Simulation summary

## Sc2YNdO6 in Ibca, no. 73
r2SCAN results
calculated density: 4.99 g/cm^3
E_hull (compound itself excluded from the hull): 98 meV atom⁻¹

## In4O3 in I4/mmm, no. 139
r2SCAN results
calculated density: 7.333 g/cm^3
average nearest-neighbor distance: 2.401 angstrom
lattice parameter a: 4.953 angstrom
unit-cell parameter c: 9.365 angstrom
mean distance between the In site and its first-shell neighbors: 2.453 angstrom

## MnBiSiO5 in C2/c, no. 15
r2SCAN results
calculated density: 6.47 g/cm^3
energy of cohesion: 5.25 eV/atom

## In5Co in I4/mcm, no. 140
r2SCAN results
calculated density: 7.92 g/cm^3